| crystal | space group | method | remark | formation enthalpy [eV per atom] | lab value |
|---|---|---|---|---|---|
| rhombohedral Fe2LuO4 | R-3m | PBE | - | -1.99 | - |
| tetragonal CdSb2Sn | I-42d | r2SCAN | - | -0.09 | - |
| cubic Bi4Fe3O12 | I-43d | r2SCAN+U | - | -1.26 | - |
| rhombohedral antimony tritelluride (Sb2Te3) | R-3c | LDA | doubtful: it includes the strain energy of another functional's geometry | 0.04 | Sb2Te3 (rhombohedral, R-3m): formation enthalpy -56.5 kJ/mol, or -0.117 eV/atom (298 K) |
| orthorhombic B4TaTi | Immm | r2SCAN | - | -0.94 | - |
| Mg2PtSn2 | P-1 | r2SCAN | - | -0.44 | - |
| monoclinic MgS2Se2Zn3 | Pm | r2SCAN+rVV10 | - | -1.05 | - |
| hexagonal CaPdTe | P-6m2 | vdW-DF3-opt1 | - | -1.06 | - |
| tetragonal AlGa4Ir | I4/mcm | r2SCAN | - | -0.35 | - |
| orthorhombic AsGaY2 | Cmcm | r2SCAN | - | -1.27 | - |
| tetragonal CRh2RuY | P4/mmm | r2SCAN+D3(BJ)-ATM | - | -0.46 | - |
| monoclinic KP3Si2 | C2/c | r2SCAN | - | -0.44 | - |